{"formula": "silicon magnesium boron oxynitride glass (Mg/(Si+Mg+B) = 0.17, B/(Si+Mg+B) = 0.09, N/(N+O) = 0.53)", "xc": "r2SCAN+rVV10", "remark": "a learned potential made the glass", "average nearest-neighbor bond length [Å]": 1.761, "formation energy per atom [eV per atom]": -1.880}
{"formula": "HfSiGe2O8", "sg": "C2/m, monoclinic", "xc": "r²SCAN", "volume per atom [Å³/atom]": 9.6}
{"formula": "BaSe2S", "sg": "P-421m", "case": "holes", "xc": "HSE06 + spin-orbit coupling", "S at carrier concentration 1e+18 cm⁻³ and T = 900 K [μV K⁻¹]": 816, "S at carrier concentration 1e+19 cm⁻³ and T = 900 K [μV K⁻¹]": 618, "S at carrier concentration 1e+20 cm⁻³ and T = 900 K [μV K⁻¹]": 420, "S at carrier concentration 1e+21 cm⁻³ and T = 900 K [μV K⁻¹]": 226}
{"formula": "Ti5AuGa4", "sg": "P4/mmm, tetragonal", "xc": "r²SCAN", "remark": "metallic, and in good metals electrons carry most of the heat", "K/G": 1.74, "longitudinal elastic wave velocity (vl) [km s⁻¹]": 5.51, "transverse sound velocity [km s⁻¹]": 3.14, "Debye-averaged speed of sound [km s⁻¹]": 3.49, "Debye temperature TD [K]": 415, "minimum phonon thermal conductivity [W m⁻¹ K⁻¹]": 1.0}
{"formula": "Mg3(TeO3)2Cl2", "sg": "C2/m, monoclinic", "xc": "r2SCAN+rVV10 shifted to the HSE06 gap", "direct-transition absorption onset at α = 1 × 10⁴ cm⁻¹ [eV]": 5.01, "theoretical blueshift of the absorption onset from the bandgap [eV]": 0.21, "direct-transition absorption onset at α = 10 × 10⁴ cm⁻¹ [eV]": 5.37, "absorption coefficient at 589 nm from direct transitions [per μm]": 0.00, "ideal solar cell efficiency for a 0.5 μm thick absorber with direct absorption only [%]": 0.0}
{"formula": "PtSi3As2", "sg": "P1, triclinic", "xc": "HSE06 + spin-orbit coupling", "intrinsic carrier density at 600 K [cm^-3]": 2.1e+16, "intrinsic carrier density at 900 K [cm^-3]": 6.4e+17}
{"formula": "AcInSn2Br8", "sg": "P-1, triclinic", "case": "119Sn Mössbauer parameters", "xc": "r2SCAN+rVV10", "isomeric shift of Sn referred to CaSnO3 or SnO2 [mm/s]": 3.97, "quadrupole splitting (QS) at the Sn site [mm/s]": 0.84, "zz component of the Sn electric-field-gradient tensor in its principal axis system [×10²¹ V/m²]": -10.2, "Sn-site field-gradient asymmetry parameter": 0.15}
{"formula": "Ba2Sr6Ti5Re3O24", "sg": "C2/m, monoclinic", "xc": "r2SCAN+U", "maximum magnetic moment on an individual atom [μB]": 1.17, "magnetization [T]": 0.00, "energy gain of the FM state over the most stable alternative spin configuration [meV per magnetic atom]": -149}
{"formula": "Er2Fe2Si2C", "sg": "C2/m, monoclinic", "case": "(20-1)-oriented surface, outermost layer ErSi, subsurface Fe", "xc": "r²SCAN", "surface relaxation Δz of the outer Si atoms (relative to the slab center, outward positive) [Å]": -0.02, "surface relaxation Δz of the outer Er atoms (relative to the slab center, outward positive) [Å]": -0.07}
{"formula": "Li2CePaTe4", "sg": "P2/m, monoclinic", "xc": "r2SCAN+rVV10", "5d-projected electron count per Ce site in the occupied bands": 1.9, "4f-projected electron count per Ce site in the occupied bands": 1.3, "occupied Ce 4f band centre relative to EF [eV]": -0.78, "6d-projected electron count per Pa site in the occupied bands": 2.5, "5f-projected electron count per Pa site in the occupied bands": 1.9, "occupied Pa 5f band centre relative to EF [eV]": -0.68}
{"formula": "TaCrPd6", "sg": "P4/mmm, tetragonal", "xc": "r²SCAN", "volume dependence of the magnetic moment, ∂ln m/∂ln V": 0.46, "bulk modulus under hydrostatic loading [GPa]": 187}
{"formula": "Ni3Ge2", "sg": "Pnma", "xc": "r²SCAN", "interband ε2 at 0.5 eV": 107, "interband ε2 at 0.75 eV": 54, "interband ε2 at 1 eV": 32, "interband ε2 at 1.25 eV": 27, "interband ε2 at 1.5 eV": 26, "interband ε2 at 2 eV": 14}